Computed values

rhombohedral Ti2ZnC (R-3m, rhombohedral)
functional: r2SCAN
resistivity–mean free path product along the worst axis: 21.7 ×10⁻¹⁶ Ω m²

YPd2GeSi (P4/nmm)
functional: r2SCAN
resistivity–mean free path product along the worst axis: 17.4 ×10⁻¹⁶ Ω m²

orthorhombic ScCoZn (Pnma, orthorhombic)
functional: r2SCAN
resistivity–mean free path product along the worst axis: 43.3 ×10⁻¹⁶ Ω m²

monoclinic Pd6Au3Te (P2_1/m, monoclinic)
functional: r2SCAN
resistivity–mean free path product along the worst axis: 32.4 ×10⁻¹⁶ Ω m²

hexagonal La3Rh2In4 (P-6, hexagonal)
functional: r2SCAN
resistivity–mean free path product along the worst axis: 44.6 ×10⁻¹⁶ Ω m²

rhombohedral Mg2Hf2Pt3 (R-3m, rhombohedral)
functional: r2SCAN
resistivity–mean free path product along the worst axis: 37.9 ×10⁻¹⁶ Ω m²

monoclinic Ba3Ag4Sn8 (C2/m, monoclinic)
functional: r2SCAN
resistivity–mean free path product along the worst axis: 54.6 ×10⁻¹⁶ Ω m²

monoclinic Co5Pd (C2/m, monoclinic)
functional: r2SCAN
resistivity–mean free path product along the worst axis: 8.84 ×10⁻¹⁶ Ω m²
current spin polarisation P: 58 %

trigonal NiMnAsO6 (P-31c, trigonal)
functional: r2SCAN+U
resistivity–mean free path product along the worst axis: 44.8 ×10⁻¹⁶ Ω m²
current spin polarisation P: 100 %

tetragonal ZrMn4Si2 (P4_2/mnm, tetragonal)
functional: r2SCAN
resistivity–mean free path product along the worst axis: 25.1 ×10⁻¹⁶ Ω m²

tetragonal Ca5Mg2Zn2Ga (P4/mbm, tetragonal)
functional: r2SCAN
resistivity–mean free path product along the worst axis: 24.6 ×10⁻¹⁶ Ω m²

orthorhombic ZrGaSn (Cmcm, orthorhombic)
functional: r2SCAN
resistivity–mean free path product along the worst axis: 19.9 ×10⁻¹⁶ Ω m²

orthorhombic Ti6Fe5Zn (Immm, orthorhombic)
functional: r2SCAN
resistivity–mean free path product along the worst axis: 16.5 ×10⁻¹⁶ Ω m²
current spin polarisation P: 52 %

tetragonal Ta4CuGe (P4/mcc, tetragonal)
functional: r2SCAN
resistivity–mean free path product along the worst axis: 20.8 ×10⁻¹⁶ Ω m²

Cr2IrAl2B2 (Cmmm)
functional: r2SCAN
resistivity–mean free path product along the worst axis: 64.8 ×10⁻¹⁶ Ω m²
current spin polarisation P: -49 %

Hf4CO (I41md)
functional: r2SCAN
resistivity–mean free path product along the worst axis: 36.3 ×10⁻¹⁶ Ω m²

Ni6GaGe (P4/mmm)
functional: r2SCAN
resistivity–mean free path product along the worst axis: 17.4 ×10⁻¹⁶ Ω m²
current spin polarisation P: 0.0 %

monoclinic AgZnGa (C2/m, monoclinic)
functional: r2SCAN
resistivity–mean free path product along the worst axis: 11.6 ×10⁻¹⁶ Ω m²

orthorhombic Pd5PtGa2 (Pbam, orthorhombic)
functional: r2SCAN
resistivity–mean free path product along the worst axis: 11.4 ×10⁻¹⁶ Ω m²

monoclinic Ag2ZnGa5 (C2/m, monoclinic)
functional: r2SCAN
resistivity–mean free path product along the worst axis: 10.8 ×10⁻¹⁶ Ω m²

orthorhombic Ru2Sn3 (Pcca, orthorhombic)
functional: r2SCAN
resistivity–mean free path product along the worst axis: 686 ×10⁻¹⁶ Ω m²

orthorhombic Y4PtAg3 (Pmm2, orthorhombic)
functional: r2SCAN
resistivity–mean free path product along the worst axis: 29.3 ×10⁻¹⁶ Ω m²

orthorhombic ordered MnAs0.5P0.5 (Pmma, orthorhombic)
functional: r2SCAN
resistivity–mean free path product along the worst axis: 13.5 ×10⁻¹⁶ Ω m²
current spin polarisation P: 46 %

Y2MnAl3 (P63/mmc)
functional: r2SCAN
resistivity–mean free path product along the worst axis: 22.6 ×10⁻¹⁶ Ω m²
current spin polarisation P: 33 %